DFT results

orthorhombic Nb7B4C4 (Immm) / r2SCAN+rVV10 / unit cell volume: 326.4 Å³ / number of atoms in the cell: 30
rhombohedral ScIn2GaO6 (R3) / r²SCAN / unit cell volume (hexagonal axes, 30 atoms): 352.7 Å³
tetragonal Nb5Si3 (I4/mcm) / GGA-PBE / cell volume: 515.5 Å³ / number of formula units Z: 4
orthorhombic KNbO3 (Amm2) / GGA-PBEsol / cell volume V (Z = 2): 128.2 Å³
tetragonal Li2B4O7 (I4_1cd) / MS2 / cell volume: 939.1 Å³ / number of atoms in the cell: 104
D022 NbAl3 (I4/mmm) / PBE0 / unit cell volume: 125.6 Å³ / number of formula units Z: 2
cubic NiPt (Pm-3m) / GGA-PBEsol / volume of the conventional unit cell: 25.54 Å³ / number of atoms in the cell: 2 / volume per atom: 12.77 Å³
tetragonal AlB2N2P (I-4m2) / vdW-DF3-opt1 / volume of the conventional unit cell: 113.0 Å³ / number of atoms in the cell: 12 / volume per atom: 9.419 Å³
Cd4BeS5 (I-4m2) / r2SCAN+SOC / unit cell volume: 457.0 Å³ / number of atoms in the cell: 20
Cd2ZnTe3 (Cc) / PET-OMat-S+D3(BJ) (machine-learned potential) / cell volume V (Z = 4): 776.4 Å³
Ca6Cu5AgBiP5 (P-62m) / r²SCAN / volume of the conventional unit cell: 357.8 Å³ / number of atoms in the cell: 18
trigonal Hf2SnSe4Te2 (P3m1) / rev-vdW-DF2 / volume of the unit cell (Z = 1): 250.0 Å³
monoclinic ordered Ta0.5Nb0.5SCl (Pm) / vdW-DF-cx / unit cell volume: 120.6 Å³ / number of atoms in the cell: 6
SnGeSi2O8 (P3) / SevenNet-l3i5 (machine-learned potential) / unit cell volume: 223.0 Å³ / number of formula units Z: 1 / volume per atom: 18.58 Å³
AlCu (Pmmn) / PET-OMAD-S (machine-learned potential) / unit cell volume: 52.84 Å³ / number of atoms in the cell: 4
rhombohedral Zn5Se4S (R3m) / r²SCAN / volume of the unit cell (hexagonal axes): 662.4 Å³ / number of formula units Z: 3
triclinic Ge3Si13 (P1) / r²SCAN / unit cell volume: 658.9 Å³ / number of formula units Z: 2
AuAl (C2/m) / r²SCAN / unit cell volume: 284.0 Å³ / number of formula units Z: 8
tetragonal PbGe3 (P-4m2) / WC / cell volume V (Z = 1): 108.1 Å³
tetragonal BaSrZr2O6 (I-42m) / SevenNet-l3i5 (machine-learned potential) / unit-cell volume: 297.6 Å³ / number of formula units Z: 2
monoclinic K3Fe2Cl9 (C2) / r2SCAN+U / unit cell volume (28 atoms): 726.3 Å³
orthorhombic CdMg2Te3 (Imm2) / SevenNet-0 (machine-learned potential) / unit cell volume: 420.6 Å³ / number of atoms in the cell: 12
monoclinic TaVS5 (P2/m) / PET-MAD-S 1.6 (machine-learned potential) / unit cell volume (Z = 2): 282.1 Å³
YAuCuIn (F-43m) / PET-MAD-S 1.6 (machine-learned potential) / unit cell volume (Z = 4): 315.6 Å³
WRuCoNi (Pmmm) / PET-OMat-S (machine-learned potential) / volume of the unit cell: 50.81 Å³ / number of atoms in the cell: 4
rhombohedral Sc3Hf5N8 (R-3m) / r²SCAN / cell volume (hexagonal axes): 549.6 Å³ / number of atoms in the cell: 48
monoclinic AgAlSe2 (Cm) / GGA-PBEsol (remark: doubtful: it relaxed to a cell whose proportions differ from the given one's by over 8%) / unit cell volume: 197.6 Å³ / number of formula units Z: 2 / volume per atom: 24.71 Å³
orthorhombic RbLi2Sb (Amm2) / GGA-PBEsol / unit cell volume: 243.1 Å³ / number of formula units Z: 2
monoclinic SnPb3Se2Te2 (Pm) / rVV10 / volume of the conventional unit cell: 265.7 Å³ / number of atoms in the cell: 8
trigonal Pb5SnS5Te (P3m1) / r²SCAN / cell volume: 349.2 Å³ / number of formula units Z: 1
triclinic Zr2ON2 (P1) / r²SCAN / unit cell volume: 522.4 Å³ / number of formula units Z: 8
orthorhombic ordered NbAs0.125P0.875 (Cmm2) / r²SCAN / cell volume V: 517.2 Å³ / number of atoms in the cell: 32